formula; symmetry; method; result
titanium gallium nitride (Ti3GaN); #63; DFT (PBEsol); "cell volume V 265.6 Å³; number of atoms in the cell 20"
LaScH6; R-3; r2SCANh; "volume of the unit cell (hexagonal axes) 235.7 Å³; number of formula units Z 3"
C40 VSi2; #181; vdW-DF-cx; "unit cell volume 114.5 Å³; number of atoms in the cell 9"
Ti3MoNi2 intermetallic; #123; hybrid DFT (HSE06); "unit cell volume 84.90 Å³; number of atoms in the cell 6"
ordered ScAl0.5In0.5O3; #14; DFT (r2SCAN); "volume of the conventional unit cell 211.1 Å³; number of atoms in the cell 20"
ThCr2Si2-type BaPd2As2; -; PET-MAD-S 1.6 (machine-learned potential); "cell volume V 212.6 Å³; number of formula units Z 2; volume per atom 21.26 Å³"
La3WSi6O18; #143; DFT (r2SCAN); conventional cell volume (Z = 1) 386.7 Å³
monoclinic Ni3Se4; -; DFT (PBEsol); "volume of the conventional unit cell 223.5 Å³; number of formula units Z 2"